Simulation summary

formula & symmetry & functional & result \\
\hline
BaCaZnS3 & Cmcm & r²SCAN & unit cell volume 591.0 Å³; number of formula units Z 4 \\
V3Cr8Al & P3m1 & r²SCAN & unit cell volume 148.7 Å³; number of atoms in the cell 12 \\
Zn9O8F2 & P-4m2 & r²SCAN & unit cell volume 226.5 Å³; number of atoms in the cell 19 \\
AgCu2SbSe4 & I-42m & HSE & unit cell volume 391.4 Å³; number of atoms in the cell 16; volume per atom 24.46 Å³ \\